Simulation summary

DFT-PBEsol gives MoNb2CN2 [P-6m2, hexagonal] a unit-cell volume of 63.41 Å³ and a number of atoms in the cell of 6.
MACE-MPA-0 (machine-learned potential) gives Pt2Cu7 [Immm] a unit-cell volume (18 atoms) of 232.9 Å³ and a volume per atom of 12.94 Å³.
DFT-PBEsol predicts that Y2Ru3Ni [R-3m, rhombohedral] has a unit-cell volume (hexagonal axes, 18 atoms) of 298.9 Å³ and a volume per atom of 16.61 Å³.
DFT (LDA) gives NiSi2 [Fm-3m] a unit-cell volume of 151.9 Å³ and a number of formula units Z of 4.
r2SCAN-L gives YPt2B2C [I4/mmm, tetragonal] a unit-cell volume (Z = 2) of 155.8 Å³.
DFT-r2SCAN predicts that RhPd4Pt5 [P4/mmm] has a unit-cell volume of 150.0 Å³ and a number of formula units Z of 1.
DFT-PBE gives rutile TaO2 [P42/mnm, tetragonal] a unit-cell volume of 70.66 Å³ and a number of formula units Z of 2.
DFT-r2SCAN predicts that LiOH [P213, cubic] has a unit-cell volume (12 atoms) of 92.04 Å³.